Simulation summary

- ZnSiN2 (space group R3m): PET-OMat-S (machine-learned potential) cell volume V (hexagonal axes) 129.2 Å³, number of formula units Z 3, volume per atom 10.77 Å³
- Cd2ZnMg3S4Se2 (space group P1): r2SCAN cell volume V 288.0 Å³, number of atoms in the cell 12, volume per atom 24.00 Å³
- ZnLaGe (space group I-4m2): SOGGA unit-cell volume (Z = 4) 264.7 Å³, volume per atom 22.06 Å³
- Ga4Al2As5N (space group Pm): PET-OMat-S (machine-learned potential) unit cell volume 252.3 Å³, number of atoms in the cell 12
- Zn3GeO4 (space group R3m): vdW-DF2 cell volume V (hexagonal axes) 326.3 Å³, number of atoms in the cell 24
- Sc3Ga2 (space group P-3m1): r2SCAN unit-cell volume (Z = 1) 108.8 Å³
- BiYO3 (space group R3c): HSE06 cell volume (hexagonal axes) 483.7 Å³, number of formula units Z 6
- Ni2GeSi (space group Pmm2): PBE unit-cell volume 50.25 Å³, number of formula units Z 1
- Rb2AgBiCl6 (rubidium silver bismuth chloride) (space group I4/m): PBEsol unit cell volume (Z = 2) 582.7 Å³
- SmRhP (space group I41md): r2SCAN unit cell volume (12 atoms) 235.3 Å³
- Ti2Si2N4SO (space group Cm): SevenNet-0+D3(BJ) (machine-learned potential) volume of the unit cell 258.8 Å³, number of atoms in the cell 20
- C10H14CoN8O2 (space group P-1): r2SCAN+rVV10 unit cell volume 336.0 Å³, number of atoms in the cell 35
- Bi2Ca2Sr2O (space group Imm2): PET-OMat-S (machine-learned potential) unit-cell volume 421.5 Å³, number of formula units Z 2, volume per atom 30.10 Å³
- Gd2ZrO5 (space group Cmcm): HSE06 cell volume V 515.5 Å³, number of formula units Z 4
- InZnSc2 (space group Fm-3m): r2SCAN cell volume (16 atoms) 327.7 Å³
- cubic titanium dioxide (space group Fm-3m): PET-OMat-S (machine-learned potential) unit cell volume (12 atoms) 113.2 Å³
- BiIn2GaO6 (space group R3): SevenNet-l3i5 (machine-learned potential) cell volume (hexagonal axes, 30 atoms) 399.5 Å³
- Al5In2P7 (space group R3m): GFN1-xTB (tight binding) conventional cell volume (hexagonal axes) 959.9 Å³, number of formula units Z 3
- Cs3Cu2AuSb2 (space group C2/m): r2SCAN unit cell volume (16 atoms) 571.8 Å³, volume per atom 35.74 Å³
- briartite (FeCu2GeS4): PBE (remark: not the ground state) volume of the unit cell 300.5 Å³, number of atoms in the cell 16
- ZnPdCa (space group Imma): HSE06 volume of the unit cell 233.4 Å³, number of formula units Z 4
- AlYbB4 (space group Pbam): PBEsol unit cell volume (Z = 4) 233.3 Å³
- Ga3Al3O6N2 (space group R-3m): r2SCAN unit cell volume (hexagonal axes) 402.8 Å³, number of formula units Z 3
- Zn2MgO3 (space group P3m1): rigid-ion Morse (force field) volume of the unit cell 141.3 Å³, number of formula units Z 2
- Co3Si (space group Pm-3m): HSE06 unit cell volume 46.18 Å³, number of atoms in the cell 4
- Hg2Cd2MgTe5 (space group R3m): r2SCAN conventional cell volume (hexagonal axes, 30 atoms) 1052 Å³
- 2H-germanium: rSCAN unit cell volume (4 atoms) 91.52 Å³, volume per atom 22.88 Å³
- Ga2MoVTa2 (space group P-4m2): HSE06 unit cell volume 93.71 Å³, number of formula units Z 1, volume per atom 15.62 Å³
- Hf5Sc25CsSe32S16 (space group P2/m): r2SCAN+rVV10 cell volume V 2062 Å³, number of formula units Z 1, volume per atom 26.10 Å³
- MoTiF6 (space group C2/m): r2SCAN+U unit-cell volume 251.8 Å³, number of atoms in the cell 16
- Cu3Ni4ZrO12 (space group Im-3): r2SCAN+U volume of the unit cell (40 atoms) 367.2 Å³, volume per atom 9.180 Å³
- Nb2PtPd (space group I4/mmm): N12 unit cell volume (8 atoms) 127.4 Å³